compound & space group & method & result \\
\hline
Be4Al3B4 & I4/mmm & PBEsol & E$_{form}$ 0.00 eV per atom \\
ordered Ge$_{1.5}$Si$_{1.5}$N$_4$ & R$\bar{3}$m & PBE & static dielectric constant ε$_0$ 15.4 \\
Cd1 Cs1 Li1 S2 & I$\bar{4}$m2 & r²SCAN+rVV10 & crystallographic density D$_x$ 4.17 g/cc; decomposition energy ΔE$_d$ (compound minus competing phases) -39 meV/atom; cohesive energy 3.26 eV per atom \\
BaPdGaGe2 & I4mm & r²SCAN & calculated E$_g$ 0.00 eV \\
B2 Ta1 W1 & Pnma & PBE & cell volume per atom 10.9 Å3/atom \\
trisodium orthovanadate & Pmn2$_1$ & HSE06 & calculated E$_g$ 5.76 eV \\
sodium hexachlorozirconate(IV) & P$\bar{3}$1m & HSE06+D3 & cell volume per atom 24.4 Å3/atom \\
Lu3Os7B2 & R-3m & PBE & E$_{form}$ -0.28 eV per atom \\